{"formula": "BaCrS2", "sg": "P4/nmm", "xc": "DFT (r2SCAN)", "cell volume [Å³]": 194.8, "number of formula units Z": 2, "volume per atom [Å³]": 24.35}
{"formula": "Zr₆NiGa₂ intermetallic", "sg": "P6̄2m, hexagonal", "xc": "r²SCAN+rVV10", "unit cell volume [Å³]": 177.8, "number of formula units Z": 1}
{"formula": "Cs₂AgCuBr₆ (cesium silver copper bromide)", "sg": "I4/mmm, tetragonal", "xc": "SevenNet-l3i5 (machine-learned potential)", "unit cell volume [Å³]": 678.5, "number of atoms in the cell": 20}
{"formula": "CuCr₂S₄ (copper chromium sulfide)", "sg": "C2/m, monoclinic", "xc": "DFT-PBE", "conventional cell volume [Å³]": 224.7, "number of atoms in the cell": 14}
{"formula": "LaIr intermetallic", "sg": "P6₃/mmc, hexagonal", "xc": "DFT-PBEsol", "volume of the conventional unit cell [Å³]": 97.08, "number of formula units Z": 2, "volume per atom [Å³]": 24.27}
{"formula": "Co₄Ag intermetallic", "sg": "R3̄m, rhombohedral", "xc": "DFT-PBEsol", "conventional cell volume (hexagonal axes) [Å³]": 177.0, "number of atoms in the cell": 15}
{"formula": "LiCoSeS", "sg": "P3m1", "xc": "DFT (r2SCAN)", "volume of the conventional unit cell (Z = 1) [Å³]": 61.68, "volume per atom [Å³]": 15.42}
{"formula": "diamond cubic Si", "sg": "Fd-3m", "xc": "PET-OMAD-S (machine-learned potential)", "conventional cell volume (8 atoms) [Å³]": 160.4}
{"formula": "YSbO₃", "sg": "Pnma, orthorhombic", "xc": "DFT (r2SCAN)", "conventional cell volume [Å³]": 295.2, "number of formula units Z": 4}
{"formula": "CoSi (cobalt silicide)", "sg": "Fm3̄m, cubic", "xc": "DFT (LDA)", "unit cell volume [Å³]": 95.71, "number of formula units Z": 4}
{"formula": "K₂HgO₂ (potassium mercury oxide)", "sg": "I4/mmm, tetragonal", "xc": "MACE-MPA-0+D3(BJ) (machine-learned potential)", "unit-cell volume [Å³]": 216.7, "number of atoms in the cell": 10, "volume per atom [Å³]": 21.67}
{"formula": "Li2CeNpS4", "sg": "P2/m", "xc": "DFT (r2SCAN)", "cell volume V [Å³]": 177.7, "number of formula units Z": 1}
{"formula": "PtCd₅ intermetallic", "sg": "P6̄m2, hexagonal", "xc": "r²SCAN-L", "volume of the conventional unit cell (Z = 1) [Å³]": 122.9}
{"formula": "Ba2MgIn3", "sg": "Cm", "xc": "HISS", "unit-cell volume [Å³]": 395.4, "number of atoms in the cell": 12}
{"formula": "ordered CdS₀.₅Se₀.₅", "sg": "P4/mmm, tetragonal", "xc": "DFT-PBEsol", "unit cell volume (4 atoms) [Å³]": 84.34}
{"formula": "PtAg", "sg": "P4/mmm", "xc": "DFT (r2SCAN)", "unit cell volume [Å³]": 32.34, "number of atoms in the cell": 2, "volume per atom [Å³]": 16.17}
{"formula": "CsCr₂F₆ (cesium chromium fluoride)", "sg": "Imma, orthorhombic", "xc": "r²SCAN+rVV10", "volume of the unit cell [Å³]": 564.5, "number of atoms in the cell": 36, "volume per atom [Å³]": 15.68}
{"formula": "LiTlHgTe₂ (lithium thallium mercury telluride)", "sg": "C2/m, monoclinic", "xc": "PET-OMAD-S (machine-learned potential)", "volume of the unit cell [Å³]": 591.4, "number of atoms in the cell": 20}
{"formula": "PON", "sg": "I212121", "xc": "hybrid DFT (HSE06)", "unit-cell volume [Å³]": 151.9, "number of atoms in the cell": 12, "volume per atom [Å³]": 12.66}
{"formula": "AuAl₅S₈ (gold aluminum sulfide)", "sg": "F4̄3m, cubic", "xc": "DFT (r2SCAN)", "unit cell volume (Z = 4) [Å³]": 1027}
{"formula": "InTe (indium telluride)", "sg": "P6₃/mmc, hexagonal", "xc": "MACE-MPA-0+D3(BJ) (machine-learned potential)", "unit cell volume (8 atoms) [Å³]": 282.4, "volume per atom [Å³]": 35.30}
{"formula": "Ti₆TaAlC₄ (titanium tantalum aluminum carbide)", "sg": "P6̄m2, hexagonal", "xc": "PET-MAD-S 1.6 (machine-learned potential)", "volume of the unit cell (12 atoms) [Å³]": 154.7}
{"formula": "Ta₃₆InSi₁₇C₁₈", "sg": "P6̄m2, hexagonal", "xc": "DFT (r2SCAN)", "unit cell volume (Z = 1) [Å³]": 994.3}
{"formula": "CrMo3Ru2", "sg": "R-3m", "xc": "DFT (r2SCAN)", "conventional cell volume (hexagonal axes) [Å³]": 263.0, "number of atoms in the cell": 18}
{"formula": "LuSi₂TaO₈", "sg": "I4̄m2, tetragonal", "xc": "DFT (LDA)", "unit cell volume [Å³]": 254.6, "number of formula units Z": 2}
{"formula": "SmZnSn₂ intermetallic", "sg": "P4/nmm, tetragonal", "xc": "DFT (r2SCAN)", "unit cell volume [Å³]": 192.2, "number of formula units Z": 2}
{"formula": "CsTlCaO₃ (cesium thallium calcium oxide)", "sg": "Cmcm, orthorhombic", "xc": "DFT (r2SCAN)", "unit cell volume (24 atoms) [Å³]": 445.9, "volume per atom [Å³]": 18.58}
{"formula": "Ta2NbWC4", "sg": "P-6m2", "xc": "DFT-PBEsol", "cell volume V (8 atoms) [Å³]": 88.45}
{"formula": "RbK₃Te₄ (rubidium potassium telluride)", "sg": "P6̄m2, hexagonal", "xc": "DFT (r2SCAN)", "unit cell volume [Å³]": 356.4, "number of formula units Z": 1}
{"formula": "Ba₂Ir₂RhAuB₄", "sg": "C222, orthorhombic", "xc": "DFT (r2SCAN)", "cell volume V [Å³]": 355.7, "number of formula units Z": 2}
{"formula": "Ti₄Ga₃Hg intermetallic", "sg": "I4/mmm, tetragonal", "xc": "BEEF-vdW", "unit cell volume [Å³]": 266.6, "number of formula units Z": 2}
{"formula": "Y₃TiN₄ (yttrium titanium nitride)", "sg": "Pm3̄m, cubic", "xc": "SevenNet-l3i5 (machine-learned potential)", "cell volume [Å³]": 108.8, "number of formula units Z": 1}